According to HSE06, a statistically disordered mixed crystal of Zn0.25Mg0.75TiO3 [R-3] has a bandgap calculated with spin–orbit coupling (SOC) of 5.05 eV.
According to PBEsol, the (0001) facet of D019 Co3Ti (8.2 Å thick film) has an avg. NN distance rNN of 2.449 angstrom, a geometric slab thickness excluding atomic radii of 6.054 angstrom and a minimum interatomic distance of 2.439 angstrom.
At the r2SCAN level, MnRaS3 [P6_3/mmc] shows an occupation n_3d per Mn atom of 5.3, a VBM-referenced center of mass of the occupied Mn 3d partial DOS of -3.51 eV, an occupation n_3p per S atom of 4.9 and a VBM-referenced center of mass of the occupied S 3p partial DOS of -2.62 eV.
According to r2SCAN, IrNi4Fe [Cmmm] has a DOS(EF) of 0.57 per eV per atom.
At the r2SCAN level, ordered inverse spinel Ga2MgO4 [P4_122] shows a centre of the most intense infrared absorption band of 442 1/cm, an absolute infrared intensity of the most intense band of 802 km/mol, a sum of IR intensities of 4496 km/mol and a maximum polar-mode LO frequency ωLO of 748 1/cm.
At the r2SCAN+rVV10 with HSE06 band edges level, sulfur substituting for chlorine in AuAgCl4 [C2/c] (crystallographic site 8f, atomic coordinates (0.12, 0.02, 0.41)) shows an acceptor ionization energy (0/−1) of 1.71 eV and a (0/−1) defect level below the bottom of the conduction band of 0.06 eV.
At the r2SCAN+rVV10 level, ordered La3GeSe1.5S0.5 [C2/m] shows an optical reflectivity R at 450 nm of 28 %, an optical reflectivity R at 550 nm of 27 %, an optical reflectivity R at 633 nm of 30 % and an optical reflectivity R at 650 nm of 31 %.
At the r2SCAN level, TaTi [P2_1/m] shows a magnetic moment of 0.02 μB/atom.
According to r2SCAN, Mo2Na2O7 [Cmce] has a density ρ of 3.71 g cm⁻³, an energy relative to competing phases of -18 meV per atom and a cohesive energy per atom of 5.23 eV per atom. When Mo2Na2O7 (Cmce) is measured, the density is 3.53 g/cm³ (orthorhombic).
At the r2SCAN level, vacancy-ordered double perovskite TiCs2Br6 shows a lowest zone-centre optic mode frequency (negative when imaginary) of 39.48 1/cm, an average lattice thermal conductivity at 300 K of 0.411 W m⁻¹ K⁻¹ and a mean κ_lat of the monoisotopic crystal at T = 300 K of 0.418 W m⁻¹ K⁻¹.
At the r2SCAN level, Cs2Th(BO3)2 [R-3m] shows a Vzz(Cs) of 7.67 ×10²¹ V/m², an asymmetry parameter of the electric field gradient at Cs of 0.00, an absolute value of the nuclear quadrupole coupling constant of cesium of 0.636 MHz, a highest nuclear quadrupole resonance frequency of cesium of 0.136 MHz, a Vzz(Th) of 12.1 ×10²¹ V/m² and an asymmetry parameter of the electric field gradient at Th of 0.00.
At the HSE06 level, the (001) facet of CuSmSrS3 [Pnma] (a half-occupied layer of Sr termination above S, from the bulk band edges) (remark: 4f levels left out) shows a surface ionization potential (IP) of 3.08 eV.
At the r2SCAN level, Pb2ZrTiO6 [P4mm] shows an average electron effective mass of 1.10 m_e.
At the HSE06 level, Cs2Pu3O6 [C2/m] shows a calculated bandgap of 0.18 eV.
At the r2SCAN level, RhRu4FeSc2B2 [P4/mbm] shows a Ru–B nearest-neighbor distance of 2.17 angstrom, a Rh–B nearest-neighbor distance of 2.25 angstrom, a Sc–B nearest-neighbor distance of 2.57 angstrom and a Fe–Ru nearest-neighbor distance of 2.58 angstrom.
At the r2SCAN level, GdTeO3F [P2_1/m] shows an unsigned on-site spin magnetic moment (Gd, w/ SOC) of 6.82 Bohr magnetons and a total ms (with SOC) of 6.97 μB per formula unit.